Computed values

Calculations on Fe3Mn (space group Fm-3m, #225) with DFT (r2SCAN) yield a shear modulus of 36 GPa and a Young's modulus of 101 GPa.

Calculations on electrons in Al2La6S14Si (space group P3, #143) with HSE06 + SOC yield a Seebeck coefficient at 300 K (doping 1e+18 per cm³) of -520 μV/K, a Seebeck coefficient at 300 K (doping 1e+19 per cm³) of -324 μV/K, a Seebeck coefficient at 300 K (doping 1e+20 per cm³) of -145 μV/K and a Seebeck coefficient at 300 K (doping 1e+21 per cm³) of -21 μV/K.

Calculations on SSeSr2 (space group R3m, #160) with hybrid DFT (HSE06) yield a computed band gap of 3.32 eV.

Calculations on CaLa2B10O19 (lanthanum calcium borate) (space group C2, #5) (T = 300 K) with DFT (r2SCAN) yield a frequency below which heat is carried in 100 nm grains (50%) of 78 cm-1 and a frequency below which heat is carried in 100 nm grains (90%) of 349 cm-1.

With r²SCAN+rVV10 with HSE06 band edges, we obtain for N on Se's site in Ca2Bi2Se5 (space group P-3m1) (site 2d at 1/3 2/3 0.41, in the growth that favours it most) (remark: further charges may be stable) a formation energy with Fermi level at valence band top (charge 0) of 3.60 eV and a formation energy with Fermi level at valence band top (charge -1) of 3.66 eV.

With r²SCAN+rVV10, we obtain for BaSr2AgCl8 (space group P-1) an electron density of states mass of 13 m_e, an effective density of conduction states at 300 K of 1.1e+21 per cm³, a distance to the next conduction band of its spin of 4.02 eV, a hole density of states mass of 14 m_e, an effective density of valence states at 300 K of 1.4e+21 per cm³ and a distance to the next valence band of its spin of 0.51 eV.

Calculations on L12 CuAu3(100)/chalcopyrite AgInTe2(001) with r²SCAN+rVV10 yield a shortest distance across of 2.57 Å and an interface dipole of -0.598 eV.

With DFT (r2SCAN), we obtain for half-Heusler MgPtSb (space group F-43m) a formation energy of -0.79 eV per atom.

With DFT (r2SCAN), we obtain for the 121Sb Mössbauer spectrum of HfPd2Sb (space group P4/mmm, #123) an isomer shift against InSb (Sb) of -1.54 mm/s, a quadrupole coupling (Sb) of 12.29 mm/s, a field gradient Vzz (Sb) of -28.0 ×10²¹ V/m² and a field gradient's asymmetry (Sb) of 0.00.

With r²SCAN+SOC, we obtain for AuCuPd2V6 (space group Amm2, #38) a volume of 13.8 Å³ per atom.

With DFT (r2SCAN), we obtain for Gd4Hf3O12 (space group P-1) an elastic constant (C44) of 86.8 GPa, an elastic constant (C55) of 82.2 GPa, an elastic constant (C66) of 97.7 GPa, an elastic constant (C14) of -7.4 GPa, an elastic constant (C15) of 1.1 GPa and an elastic constant (C16) of 1.8 GPa.

With r²SCAN + SOC, we obtain for holes in double perovskite Cl6Cs2ErNa a Seebeck coefficient at 600 K (doping 1e+18 per cm³) of 795 μV/K, a Seebeck coefficient at 600 K (doping 1e+19 per cm³) of 596 μV/K, a Seebeck coefficient at 600 K (doping 1e+20 per cm³) of 398 μV/K and a Seebeck coefficient at 600 K (doping 1e+21 per cm³) of 200 μV/K.

Calculations on BBaIr2Zn2 (space group P4/mmm, #123) with DFT (r2SCAN) (remark: metallic, and in good metals electrons carry most of the heat) yield a bulk over shear modulus of 1.37, a longitudinal sound speed of 4.46 km/s, a transverse sound speed of 2.71 km/s, a mean sound speed of 3.00 km/s, a Debye temperature of 343 K and a minimum lattice thermal conductivity of 0.81 W/(m K).

Calculations on CoFe7Rh6 (space group R-3, #148) with DFT (r2SCAN) yield a magnetic moment of 2.21 μB per atom.

Calculations on Ag3GdIr3NaO32S8 (space group C2, #5) with DFT (r2SCAN) yield a formation energy of -1.33 eV per atom.

With DFT (PBEsol), we obtain for Co2Dy2Mg (space group Immm, #71) (under an applied pressure of 1.5 GPa) a computed band gap of 0.00 eV.

With DFT (PBEsol), we obtain for Pd5Ta (space group Cmmm, #65) (remark: without LO-TO splitting) a highest zone-center phonon of 220 cm⁻¹.

With r²SCAN with HSE06 band edges, we obtain for N on O's site in InNbO4 (space group P2/c) (site 4g at 0.29 0.4 0.06) a zero phonon line (electron capture at charge 0) of 2.67 eV, a relaxation energy (electron capture at charge 0) of 1.05 eV, a mean phonon energy (electron capture at charge 0) of 58 meV, a lower bound on the Huang Rhys factor (electron capture at charge 0) of 17.9 and an emission peak if radiative (electron capture at charge 0) of 1.63 eV.

Calculations on AuZnZr2 (space group P4/mmm, #123) with DFT (r2SCAN) yield an interband ε2 (0.5 eV) of 45, an interband ε2 (0.75 eV) of 32, an interband ε2 (1 eV) of 33, an interband ε2 (1.25 eV) of 31, an interband ε2 (1.5 eV) of 21 and an interband ε2 (2 eV) of 13.

With DFT (r2SCAN), we obtain for Br2CsIn (space group R-3m, #166) (ε_biax = +1.5% in the (0001) plane) a strain normal to the (0001) plane of -2.388 %.

With DFT (r2SCAN), we obtain for Al5V4 (space group C2/m, #12) a mean Bader basin volume (V) of 14.3 Å³ and a mean Bader basin volume (Al) of 15.1 Å³.

Calculations on FeNi (space group P-6m2, #187) with DFT (r2SCAN) yield a site moments (Fe) of 2.82 μB and a site moments (Ni) of 0.78 μB. As measured, Fe0.5Ni0.5 (alloy, Fm-3m) has an ordered moment of 2.54 μB (single crystal, for Fe, 300 K, disordered, neutron scattering) and an ordered moment of 0.67 μB (for Ni, neutron diffraction and magnetometry).

Calculations on CaAu2F8 (space group I422) with DFT (r2SCAN) yield a largest Pockels coefficient of 0.73 pm/V, a largest n3r of 3.02 pm/V and a largest n3r over the permittivity along the field of 0.68 pm/V.

Calculations on monolayer α-In2Se3 (octahedral In down) on 1T-TaS2 with r²SCAN+rVV10 yield a unrelaxed work of separation of 0.261 J/m², a spacing of 3.30 Å, a work function of the contact of 5.20 eV and a change of vacuum level on adding the sheet of -1.14 eV.

Calculations on HfMo2N6Nb3 (space group P3m1, #156) with DFT (r2SCAN) yield a phonon-limited resistivity at 300 K of 100.7 μΩ cm.

Calculations on Al2In3Zr3 (space group P-62m, #189) with DFT (r2SCAN) yield a computed band gap of 0.00 eV.

With DFT (r2SCAN), we obtain for Bi2PdRh (space group P-3m1, #164) an interband ε2 (3 eV) of 12 and an interband ε2 (5 eV) of 5.8.

With DFT (r2SCAN), we obtain for Fe8GeTi3 (space group R3m, #160) a states at the Fermi level of 0.54 per eV per atom.

Calculations on AuGaOSc4 (space group Cmcm, #63) with DFT (r2SCAN) yield a quadrupole coupling size (O) of 1.73 MHz and a highest NQR line (O) of 0.520 MHz.

Calculations on Ni2SbSnTi2 (space group I-42d, #122) with DFT (r2SCAN) yield a states at the Fermi level per eV per atom of its element (Ti 3d) of 1.11, a states at the Fermi level per eV per atom of its element (Ni 3d) of 0.43, a states at the Fermi level per eV per atom of its element (Sn 5s) of 0.006, a states at the Fermi level per eV per atom of its element (Sn 5p) of 0.16, a states at the Fermi level per eV per atom of its element (Sb 5s) of 0.008 and a states at the Fermi level per eV per atom of its element (Sb 5p) of 0.14.

With HSEsol, we obtain for CuMoNbTi (space group F-43m, #216) (ε_biax = +0.5% in the (001) plane) (remark: without LO-TO splitting) a highest zone-center phonon of 245 cm⁻¹.

With r²SCAN + SOC, we obtain for MgB4 (magnesium tetraboride) (space group Pnma, #62) (remark: The undoped crystal's own electrons and holes change the coefficient by 10 μV/K or more up to 10¹⁸ per cm³ at 600 K and up to 10¹⁹ at 900 K, and the second set's often at heavier doping and lower temperature too. Those values hang on the gap, and on giving electrons and holes the same relaxation time. r2SCAN usually makes a gap too narrow. HSE06 gives these bands a gap of 0.67 eV) a undoped Seebeck coefficient (a, 300 K) of 738 μV/K, a undoped Seebeck coefficient (a, 600 K) of 407 μV/K, a undoped Seebeck coefficient (a, 900 K) of 293 μV/K, a undoped Seebeck coefficient (b, 300 K) of -541 μV/K, a undoped Seebeck coefficient (b, 600 K) of -317 μV/K and a undoped Seebeck coefficient (b, 900 K) of -236 μV/K.